Calculated properties

formula & space group & system & functional & remark & result & experiment \\
\hline
C$_{11}$H$_{10}$Cl$_{2}$N$_{2}$ & Cc & - & r2SCAN+rVV10 & - & VB1–VB2 splitting 0.00 eV & - \\
TiNi$_{4}$Rh & P6/mmm & - & r²SCAN & - & interband ε$_{2}$ at 3 eV 21; interband ε$_{2}$ at 5 eV 8.9 & - \\
Cr$_{3}$NiRh$_{4}$ & I4/mmm & - & r²SCAN & - & modulus of rigidity (G) 113 GPa; elastic modulus 283 GPa; ν 0.26; ρ 9.88 g/cm^3; bulk modulus under hydrostatic loading 195 GPa; universal elastic anisotropy (A$_{U}$) 0.76 & - \\
amorphous Sn67Zr20Ga8W5 oxide & - & - & r²SCAN & a learned potential made the glass & low-frequency dielectric constant 16.731 & - \\
LaNiRuGa$_{2}$ & I-4m2 & - & r²SCAN & metallic, and in good metals electrons carry most of the heat & B/G ratio 2.38; speed of longitudinal sound waves 4.51 km/s; transverse sound velocity 2.34 km/s; average sound velocity 2.62 km/s; θ$_{Debye}$ 297 K; amorphous limit of the lattice thermal conductivity 0.74 W/(m K) & - \\
VSe$_{5}$ & Cmcm & isolated sheet, 2L & r2SCAN+D3(BJ) & - & cleavage energy 0.34 J m-2 & - \\
yttrium nitride (YN) & P6$_{3}$/mmc & - & HSE06 & - & calculated band-gap energy 1.32 eV & YN (Fm-3m): band gap 1.5 eV \\
alpha-Sn & Fd-3m & - & BEEF-vdW & - & elastic modulus C$_{33}$ 50.6 GPa; elastic modulus C$_{44}$ 24.3 GPa; elastic modulus C$_{66}$ 24.3 GPa & C44 36.2 GPa (gray tin, 300 K) \\